Simulation summary

MACE-MPA-0 (machine-learned potential) run on NaCl-type LiH finished: unit-cell volume = 63.87 Å³, number of atoms in the cell = 8
revTPSS run on Ga2NP (P3m1) finished: unit-cell volume = 62.72 Å³, number of formula units Z = 1